Simulation summary

Q: What does r²SCAN give for Ba₃PbBi₂O₉ in C2/m?
A: The magnetic moment is 0.00 μB/formula unit.

Q: What does HSE give for GaAsO₄ in Pnma?
A: The net magnetic moment is 0.00 μB/formula unit.

Q: What does r²SCAN give for Sb₆O₁₃ in C2?
A: The total spin moment per formula unit is 0.00 μB.

Task: estimate the GGA-PBEsol result for Ti₃CrCN₃ in Cm (remark: another spin order may be lower).
Answer: magnetic moment per formula unit 1.56 μB

Task: estimate the r²SCAN result for RaTi2Sb2 in I4/mmm.
Answer: total magnetic moment 0.00 μB per formula unit

Q: What does r2SCAN+rVV10 give for Ta₄W₃Sn in Im3̄m?
A: The net moment per formula unit is 0.00 μB.

Task: estimate the HLE16 result for Rb₃Mn₂Br₇ in I4/mmm (remark: not the ground state).
Answer: magnetic moment per formula unit 10.00 μB

Task: estimate the r²SCAN result for PtBe₂Al in Fm3̄m.
Answer: magnetic moment 0.00 μB per formula unit

Task: estimate the r²SCAN result for Ag₂HgSiTe₄ in I4̄.
Answer: total spin moment 0.00 μB per formula unit

Q: What does PBE+U give for Mn₃FeF₈ in P2/m (remark: another spin order may be lower)?
A: The net moment per formula unit is 1.00 μB.

Task: estimate the r2SCAN+rVV10 result for MgSiO₂(CO₃) in P2₁.
Answer: total spin moment per formula unit 0.00 μB

Q: What does r2SCAN+D3 give for Mn₄Nb₂O₉ in P3̄c1 (remark: D3 may have made this false; in its own antiferromagnetic order)?
A: The total spin moment is 0.00 μB per formula unit.

Task: estimate the PBE+U result for CdCu₃O₄ in P3m1 (remark: another spin order may be lower).
Answer: total spin moment per formula unit 2.99 μB

Task: estimate the r2SCAN+U result for Ca₂FeTeO₆ in P1̄.
Answer: net moment m per formula unit 0.00 μ_B

Task: estimate the r²SCAN result for Ca₃Ni₇Be₂ in R3̄m.
Answer: magnetic moment 0.00 μB per formula unit

Task: estimate the HSE result for Ba₂SrCu₃O₆ in C2/m.
Answer: magnetic moment 0.00 μB per formula unit